Simulation summary

Crystal, Space group, Functional, Remark, Result
Pt2SbTe, R3m, r²SCAN+rVV10, -, Te 5s orbital occupancy per atom 1.9; occupied Te 5s band center relative to the Fermi level -11.90 eV; Te 5p orbital occupancy per atom 4.0; occupied Te 5p band center relative to the Fermi level -3.88 eV
Cs2SnCl6(100) with a Na2HgO2(001) overlayer, -, r²SCAN+rVV10, -, work of interfacial separation 0.198 J/m2; d_min (film–substrate) 2.95 Å; dipole potential step across the interface -0.0293 eV
La2NiO4, I4/mmm, r²SCAN+U, has imaginary modes; without LO-TO splitting, ω_max(Γ) 670 cm^-1
Ti2VIr2CuAl2, P-4m2, DFT-r2SCAN, -, 450 nm reflectance 50 %; 550 nm reflectance 49 %; 633 nm reflectance 49 %; 650 nm reflectance 49 %
Eu3NpO7, P-1, DFT-HSE06, -, theoretical E_g (one spin channel) 4.04 eV
Sc(HCO2)3 (scandium formate), R-3c, r²SCAN+rVV10, -, avg. Bader charge (Sc) 2.22 e; avg. Bader charge (H) 0.11 e; avg. Bader charge (C) 1.74 e; avg. Bader charge (O) -1.30 e
BaNd2Ti3O10, P21/m, r²SCAN+D3, "it relaxed far from the starting structure; of the electrons alone, at long wavelengths", index of refraction (n) 2.21; birefringence δ 0.0852
CsNiHfS3, P-1, DFT-r2SCAN, -, energy separation to the next valence band of the same spin 0.06 eV